Simulation summary

When AsInTeZn in R3m is calculated with optPBE-vdW, the unit-cell volume (hexagonal axes, Z = 3) is 361.0 Å³. We ran LDA on ordered GeS0.2Se0.4Te0.4 in Cm and found that its unit-cell volume is 456.0 Å³ and its number of atoms in the cell is 20. When C32H36Br2N4 in P-1 is calculated with r2SCAN+rVV10, the unit-cell volume is 658.6 Å³ and the number of atoms in the cell is 74. When FLuO3Se in P21/m is calculated with r2SCAN+rVV10, the unit-cell volume (12 atoms) is 188.6 Å³ and the volume per atom is 15.72 Å³. When half-Heusler InLiSn in F-43m is calculated with r²SCAN, the unit-cell volume is 303.8 Å³ and the number of formula units Z is 4. When the yttrium indium aluminum nitride YInAl2N4 in C2/m is calculated with PBEsol, the unit-cell volume (16 atoms) is 173.4 Å³. We ran rVV10 on Mo2SSe2Te in P3m1 and found that its unit-cell volume is 130.6 Å³, its number of formula units Z is 1 and its volume per atom is 21.77 Å³. When Nb2W5 intermetallic in R-3m is calculated with r²SCAN, the unit-cell volume (hexagonal axes) is 343.9 Å³ and the number of atoms in the cell is 21.